r2SCAN predicts that La2Ni3RuGe4 in #115 has a ⟨ε2^inter⟩ (800–2500 nm) of 36.

r2SCAN predicts that AgZn4Ga in #216 has a D(EF) of 0.24 per eV per atom.

rVV10 gives ScAs3S6 in #160 (at the lattice parameters of ScAs3Se6) a lowest zone-centre optic mode frequency (negative when imaginary) of -123.8 cm-1.

HSE06+D3 gives a freestanding sheet of ordered In0.5Al0.5Cl3 in #5 (2-layer stack) an energy of cleavage of 0.14 J/m^2.